| Formula | System | Method | (0 0 1) in-plane migration barrier [eV] |
|---|---|---|---|
| wurtzite GaN | migration of the Be interstitial, q=+2 | HSE06 | 0.82 |